Simulation summary

| crystal | space group | system | method | remark | result |
|---|---|---|---|---|---|
| Fe3C-type Pt₃Si | - | Pt–Si exchange defect, charge: 0 | r²SCAN | - | energy to exchange two nearby atoms 1.89 eV |
| C₂CaO₆Sr | C2/c, No. 15 | - | r²SCAN | - | distance to the next valence band 0.45 eV |
| BIn₂LaRu₂ | P4/mmm, No. 123 | - | r²SCAN | - | permittivity at 633 nm (ε1) 3.3; permittivity at 633 nm (ε2) 14 |
| KPSSe₂ | Immm, No. 71 | - | r2SCAN+rVV10 | - | mean Bader charge (K) 0.84 e; mean Bader charge (P) 0.84 e; mean Bader charge (Se) -0.53 e; mean Bader charge (S) -0.62 e |
| R-3m CuRhO2(10-14) on P42/mnm SnO2(110) | - | - | r2SCAN+rVV10 with HSE06 band edges | - | valence offset (film less substrate) 2.47 eV; conduction offset (film less substrate) 1.91 eV |
| Pd12Pt3Ag | P4/mmm | - | r²SCAN | - | sizes of spin moments (with spin-orbit coupling, Pd) 0.27 μB; sizes of spin moments (with spin-orbit coupling, Pt) 0.30 μB; net spin moment (with spin-orbit coupling) 3.97 μB per formula unit |
| BaCu₄Si₂Sr | P6̄m2, No. 187 | - | r²SCAN | - | quadrupole coupling size (Sr) 50.1 MHz; highest NQR line (Sr) 8.34 MHz; field gradient Vzz (Si) 1.81 ×10²¹ V/m²; field gradient's asymmetry (Si) 0.00 |
| eta-phase (Nb₃Ni₂Si) | - | - | GGA-PBEsol | - | volume 14.2 Å³/atom |
| hafnium orthosilicate (HfSiO₄) | I4₁/amd, No. 141 | interstitial H atom adjacent to F on the O site | HSE06 | - | metastable transition level above valence band (+2/+1) 5.74 eV; metastable transition level below conduction band (+2/+1) 1.50 eV; metastable transition level above valence band (+1/0) 2.13 eV; metastable transition level below conduction band (+1/0) 5.11 eV; metastable transition level above valence band (0/-1) 6.79 eV; metastable transition level below conduction band (0/-1) 0.45 eV |
| calcium thiocyanate (Ca(SCN)₂) | C2/c, No. 15 | N interstitial | r2SCAN with HSE06 band edges | - | unpaired electrons (charge +1) 0.00; unpaired electrons (charge 0) 1; unpaired electrons (charge -1) 0.00; unpaired electrons (charge -2) 1; unpaired electrons (charge -3) 0.00 |
| As₂Cr₃O₂Sr₂ | I4/mmm, No. 139 | - | r²SCAN | - | states at the Fermi level per eV per atom of its element (Sr 4d) 0.072; states at the Fermi level per eV per atom of its element (Cr 3d) 0.72; states at the Fermi level per eV per atom of its element (As 4s) 0.026; states at the Fermi level per eV per atom of its element (As 4p) 0.38; states at the Fermi level per eV per atom of its element (O 2p) 0.023 |
| Ba3AsBr2 | Immm | - | r2SCAN+rVV10 | - | volume 36.4 Å³/atom |
| UNp4S10 | I4/m | - | r²SCAN | - | energy above hull 21 meV/atom; cohesive energy 5.35 eV/atom; density 7.30 g/cm³; formation energy with spin-orbit coupling -1.830 eV/atom |
| RbPbRhCl6 | P312 | - | r2SCAN with spin–orbit coupling | - | valence spin splitting 53 meV; valence spin splitting coefficient α 0.24 eV Å; conduction spin splitting 6 meV; conduction spin splitting coefficient α 0.07 eV Å |
| a-SiO₂-Y₂O₃-Al₂O₃ (molar ratio 75.8:16.1:8.1) | - | - | r²SCAN | a learned potential made the glass | formation energy -3.167 eV/atom |
| hexagonal YCu₅(0001)/cubic Pd(111) | - | - | r2SCAN+rVV10 | - | work of separation 4.14 J/m²; shortest distance across 2.37 Å; contact potential -1.20 eV |
| Ta6VW | I4/mmm | - | r²SCAN | - | states at the Fermi level 0.89 per eV per atom |
| AgAsBr₄ | C2/c, No. 15 | - | r2SCAN+rVV10 | - | formation energy -0.44 eV/atom |
| Br₆CsHgY | P312, No. 149 | at a pressure of 1 GPa | r²SCAN | without LO-TO splitting | highest zone-center phonon frequency 202 cm-1 |
| CNdRh₃ | Pm3̄m, No. 221 | n-type carriers | r2SCAN with spin–orbit coupling | The undoped crystal's own electrons and holes change the coefficient by 10 μV/K or more up to 10²¹ per cm³ at 300 K, up to 10²¹ at 600 K and up to 10²¹ at 900 K, and the second set's often at heavier doping and lower temperature too. Those values hang on the overlap, and on giving electrons and holes the same relaxation time. r2SCAN can close a real gap. In the DFT code and without spin-orbit coupling, HSE06 gives these bands no gap | Seebeck coefficient at 600 K (doping 1e+18 per cm³) -12 μV/K; Seebeck coefficient at 600 K (doping 1e+19 per cm³) -12 μV/K; Seebeck coefficient at 600 K (doping 1e+20 per cm³) -12 μV/K; Seebeck coefficient at 600 K (doping 1e+21 per cm³) -14 μV/K |
| CdF₆ScTl | Imma, No. 74 | - | r2SCAN shifted to the HSE06 gap | - | onset of direct absorption at 1 per μm 6.28 eV; calculated onset above band gap 0.10 eV; onset of direct absorption at 10 per μm 6.45 eV; direct absorption at 589 nm 0.00 per μm; efficiency of an ideal solar cell 0.5 μm thick by direct absorption 0.0 % |
| Ba₅Sb | C2/m, No. 12 | - | r²SCAN | - | plasma frequency 1.76 eV; rms Fermi velocity 2.80 ×10⁵ m/s; resistivity times mean free path 49.0 ×10⁻¹⁶ Ω m²; lowest plasma frequency 1.61 eV; highest plasma frequency 1.99 eV; resistivity times mean free path along best axis 40.0 ×10⁻¹⁶ Ω m² |
| KCu2InCl8 | P-1 | - | r2SCAN+rVV10 | - | energy above hull 53 meV/atom; cohesive energy 3.10 eV/atom; density 2.92 g/cm³ |
| CuO₃Y | Pnma, No. 62 | calculated at 600 K | r²SCAN | - | median free path (heat carriers) 13 nm; median speed (heat carriers) 3.1 km/s; median lifetime (heat carriers) 3.6 ps |
| FeRhGe | P4/nmm | - | r2SCAN with spin–orbit coupling | - | orbital moments (spins along c, Rh) 0.008 μB |
| RbIBr | I4/mmm | - | r2SCAN+rVV10 | - | mean Bader charge (Rb) 0.84 e; mean Bader charge (I) -0.15 e; mean Bader charge (Br) -0.70 e |
| Hf₅N₃Sc | C2/m, No. 12 | - | r²SCAN | - | states at the Fermi level per eV per atom of its element (Sc 3d) 0.49; states at the Fermi level per eV per atom of its element (Hf 5d) 0.47; states at the Fermi level per eV per atom of its element (N 2p) 0.075 |
| KRbS | P4₂/mmc, No. 131 | - | GGA-PBEsol | - | elastic constant C13 11.36 GPa; elastic constant C33 33.47 GPa; elastic constant C44 6.83 GPa; Poisson's ratio (Hill average) 0.305; longitudinal speed of sound in a polycrystal 3.504 km/s; transverse speed of sound in a polycrystal 1.857 km/s |
| Ba₂Bi₂SSr₂ | I4/mmm, No. 139 | - | r2SCAN+rVV10 | - | electrons per atom (filled shells, Ba 5p) 6.0; band centre from the valence band top (filled shells, Ba 5p) -13.96 eV; electrons per atom (filled shells, Bi 6s) 1.8; band centre from the valence band top (filled shells, Bi 6s) -9.51 eV; electrons per atom (filled shells, Bi 6p) 4.9; band centre from the valence band top (filled shells, Bi 6p) -0.97 eV |
| In₉Sc₂Sr₃ | Immm, No. 71 | - | r²SCAN | - | interband ε2 (3 eV) 15; interband ε2 (5 eV) 5.0 |
| BNi₆Si₂ | P6̄2m, No. 189 | - | r²SCAN | - | states at the Fermi level per eV per atom of its element (Ni 3d) 0.44; states at the Fermi level per eV per atom of its element (Si 3p) 0.24; states at the Fermi level per eV per atom of its element (B 2p) 0.19 |
| Pd2Pt5B2 | P-1 | - | r²SCAN | - | states at Fermi level with spin-orbit coupling 0.53 per eV per atom |